Computed values

| Formula | Space group | expt. | Method | Remark | Net magnetic moment [μB per atom] |
|---|---|---|---|---|---|
| TaTiCrO₆ | P312 | - | r²SCAN | - | 0.00 |
| SrUO2N | I4/mcm | - | r²SCAN | - | 0.00 |
| IrSr₂O₄ | I4/mmm | IrSr2O4 (I41/acd): saturation moment per atom = 0.0071 μB (polycrystal, 5 K, weak ferromagnet, value at 70 kOe, magnetometry) | r²SCAN | - | 0.13 |
| Al₃Co₃Si | R-3m | - | r²SCAN | - | 0.20 |
| Mn₈O₁₃F₃ | Pm | - | r2SCAN+U | - | 0.00 |
| RuTl₂NaCl₆ | Fm-3m | - | r2SCAN+rVV10 | - | 0.10 |
| CoCuF₃ | P2₁/m | - | r2SCAN+U | the magnetic order is undecided | 0.60 |
| HfTe₅ | Cmcm | - | r²SCAN | - | 0.00 |
| Th₂CsAs₃ | P-6m2 | - | r2SCAN+rVV10 | - | 0.00 |
| NbPuO₄ | C2/c | - | r²SCAN | - | 0.00 |
| FeMnCsCl₆ | P-31c | - | WC | not the ground state; doubtful: the smearing may have much effect on the result | 1.06 |
| CoPr₃O₆ | Cmc2₁ | - | r2SCAN+U | 4f moments left out | 0.40 |
| ZnZr₂N | P6₃/mmc | - | GGA-PBEsol | - | 0.00 |
| HgEu₃STe₃ | R3m | - | SCAN+rVV10 | - | 2.62 |
| BiLi₂Na | Fm-3m | - | r2SCAN+rVV10 | - | 0.00 |
| BaLaNiSbO6 | Cm | - | HSE06 | - | 0.20 |
| PtOs₂Re₇ | Amm2 | - | r²SCAN | - | 0.00 |
| PtMnHf₂ | P4/mmm | - | r²SCAN | - | 0.51 |
| CuBa₂O₃ | Immm | - | r2SCAN+U | - | 0.00 |
| Np₂OCl₈ | Immm | - | r2SCAN+rVV10 | - | 0.00 |
| AgCa₃Si₃ | Imm2 | - | r²SCAN | - | 0.00 |
| Zn₂Ni₂Mn | C2/m | - | r²SCAN | - | 0.84 |
| gamma-BeNa₂F₄ | - | - | r2SCAN+rVV10 | - | 0.00 |
| InMoSbO6 | P42nm | - | r²SCAN | - | 0.00 |